First-principles data

## C5H6BiCl4N [Cc]
r²SCAN+rVV10 results
occupation n_2p per N atom: 3.5
N 2p-band center vs. VBM (occupied states): -7.04 eV
occupation n_1s per H atom: 0.7
H 1s-band center vs. VBM (occupied states): -6.16 eV
occupation n_6s per Bi atom: 2.0
Bi 6s-band center vs. VBM (occupied states): -8.81 eV

## silver telluride Ag8Te [I4/mmm, no. 139]
r2SCAN meta-GGA results
occupation n_4d per Ag atom: 9.9
occupied Ag 4d band centre relative to EF: -4.72 eV
occupation n_5s per Te atom: 1.9
occupied Te 5s band centre relative to EF: -11.86 eV
occupation n_5p per Te atom: 4.7
occupied Te 5p band centre relative to EF: -3.79 eV

## Ca5YAg6 [Cmmm]
r2SCAN meta-GGA results
occupation n_4d per Y atom: 2.4
occupied Y 4d band centre relative to EF: -1.63 eV
occupation n_4d per Ag atom: 9.9
occupied Ag 4d band centre relative to EF: -5.05 eV

## Ti5Rh4Pd [Pmmm]
r2SCAN meta-GGA results
occupation n_3d per Ti atom: 2.8
occupied Ti 3d band centre relative to EF: -2.39 eV
occupation n_4d per Rh atom: 8.3
occupied Rh 4d band centre relative to EF: -3.43 eV
occupation n_4d per Pd atom: 9.2
occupied Pd 4d band centre relative to EF: -3.79 eV

## Y8GeSb4Se3 [R-3m, no. 166]
r²SCAN+rVV10 results
occupation n_5s per Sb atom: 1.5
occupied Sb 5s band centre relative to EF: -9.71 eV
occupation n_5p per Sb atom: 3.9
occupied Sb 5p band centre relative to EF: -2.77 eV
occupation n_4p per Se atom: 4.7
occupied Se 4p band centre relative to EF: -4.82 eV

## Ta6NbIr [Cmmm]
r2SCAN meta-GGA results
occupation n_5d per Ta atom: 4.0
occupied Ta 5d band centre relative to EF: -2.00 eV
occupation n_4d per Nb atom: 4.4
occupied Nb 4d band centre relative to EF: -1.84 eV
occupation n_5d per Ir atom: 7.8
occupied Ir 5d band centre relative to EF: -3.60 eV

## Cu2Te2O5Br2 [P-4, no. 81]
r²SCAN+U results
occupation n_3d per Cu atom: 9.3
Cu 3d-band center vs. VBM (occupied states): -3.63 eV
occupation n_5s per Te atom: 1.4
Te 5s-band center vs. VBM (occupied states): -8.77 eV
occupation n_5p per Te atom: 1.9
Te 5p-band center vs. VBM (occupied states): -4.82 eV

## cesium silver zirconium sulfide CsAgZrS3 [P21/m, no. 11]
r²SCAN+rVV10 results
occupation n_5p per Cs atom: 6.0
Cs 5p-band center vs. VBM (occupied states): -8.39 eV
occupation n_4d per Ag atom: 9.7
Ag 4d-band center vs. VBM (occupied states): -4.05 eV
occupation n_4d per Zr atom: 2.6
occupation n_3p per S atom: 4.8